First-principles data

[HSE06+SOC] orthorhombic BaLaAlO4 in P2_12_12_1, No. 19, hole transport: 900 K Seebeck coefficient when doped to 1e+18 carriers per cubic centimeter = 838 μV K⁻¹, 900 K Seebeck coefficient when doped to 1e+19 carriers per cubic centimeter = 640 μV K⁻¹, 900 K Seebeck coefficient when doped to 1e+20 carriers per cubic centimeter = 441 μV K⁻¹, 900 K Seebeck coefficient when doped to 1e+21 carriers per cubic centimeter = 244 μV K⁻¹